Simulation summary

With r2SCAN, we obtain for CdTi2O5 (Cmcm) a magnetic moment of 0.00 μB per formula unit.
With r2SCAN, we obtain for TaBe8Cd15O24 (P1, triclinic) a magnetic moment of 0.00 μB per formula unit.
Calculations on TaNb2C3 (Immm) with r2SCAN yield a magnetic moment of 0.00 μB per formula unit.
With PBE, we obtain for TbTe (P-6m2) (remark: another spin order may be lower) a magnetic moment of 6.26 μB per formula unit.
With HSE06, we obtain for Nb2VCr2N5 (P1, triclinic) (remark: doubtful; another spin order may be lower) a magnetic moment of 4.08 μB per formula unit.
Calculations on Os3WB4 (Fmm2, orthorhombic) with r2SCAN yield a magnetic moment of 0.00 μB per formula unit.
With HSE06+D3, we obtain for CdRaSiTe4 (P2, monoclinic) a magnetic moment of 0.00 μB per formula unit.
Calculations on AlPd3Mn2 (P4mm, tetragonal) with PBEsol (remark: another spin order may be lower) yield a magnetic moment of 7.81 μB per formula unit.
With r2SCAN, we obtain for KTcF6 (P312) a magnetic moment of 2.0 μB per formula unit.
With r2SCAN, we obtain for monoclinic Ga2S3 (Cc) a magnetic moment of 0.00 μB per formula unit.
Calculations on MnK2GeF6 (R-3, rhombohedral) with HSE06 (remark: other calculations of this phase find no net moment) yield a magnetic moment of 5.0 μB per formula unit.
With r2SCAN, we obtain for Pt5Co2Mn (Fmm2, orthorhombic) (remark: another spin order may be lower) a magnetic moment of 9.95 μB per formula unit.
Calculations on Ba6PdGe14Si9O54 (P3) with r2SCAN yield a magnetic moment of 0.00 μB per formula unit.
Calculations on MgCuAcS3 (Cmcm, orthorhombic) with HSEsol yield a magnetic moment of 0.00 μB per formula unit.
With r2SCAN+rVV10, we obtain for IrSnSe (P21/c, monoclinic) a magnetic moment of 0.00 μB per formula unit.
With r2SCAN, we obtain for CoNa2O3 (Cmc21, orthorhombic) a magnetic moment of 0.00 μB per formula unit.
With r2SCAN+rVV10, we obtain for VIr2O7 (Immm, orthorhombic) (remark: the magnetic order is undecided) a magnetic moment of 0.37 μB per formula unit.
Calculations on Gd2CF2 (P-3m1) with WC (remark: other calculations of this phase find no net moment) yield a magnetic moment of 14.0 μB per formula unit.
With r2SCAN, we obtain for TiScC (Pmmn, orthorhombic) a magnetic moment of 0.00 μB per formula unit.
Calculations on Cd2Si2SbAs3 (C2) with r2SCAN yield a magnetic moment of 0.00 μB per formula unit.
Calculations on Ni13O20 (P-1, triclinic) with r2SCAN+U yield a magnetic moment of 12.00 μB per formula unit.
Calculations on CoHBO3 (Cc, monoclinic) with r2SCAN yield a magnetic moment of 0.00 μB per formula unit.
Calculations on Ga2Co2GeSb (R3m, rhombohedral) with r2SCAN yield a magnetic moment of 0.00 μB per formula unit.
Calculations on Rb3HgI5 (I4/mcm) with HSEsol yield a magnetic moment of 0.00 μB per formula unit.
With r2SCAN, we obtain for Cu2ZnGeTeS3 (Cm) a magnetic moment of 0.00 μB per formula unit.
Calculations on NiCo2Fe3 (P2/m, monoclinic) with r2SCAN (remark: another spin order may be lower) yield a magnetic moment of 13.03 μB per formula unit.
Calculations on Magnéli phase tetratitanium heptoxide with PBE yield a magnetic moment of 0.89 μB per formula unit.
With r2SCAN, we obtain for HfLu2N3 (P-3m1, trigonal) a magnetic moment of 0.00 μB per formula unit.
With r2SCANh, we obtain for Sc3Zr4N8 (C2/m) a magnetic moment of 0.00 μB per formula unit.
With r2SCAN+D4, we obtain for β-tellurium dioxide (Pbca, orthorhombic) a magnetic moment of 0.00 μB per formula unit.
Calculations on CdHg3S4 (I-42m, tetragonal) with r2SCAN+rVV10 yield a magnetic moment of 0.00 μB per formula unit.
With LDA, we obtain for VHf (Pm-3m, cubic) (remark: another spin order may be lower) a magnetic moment of 1.06 μB per formula unit.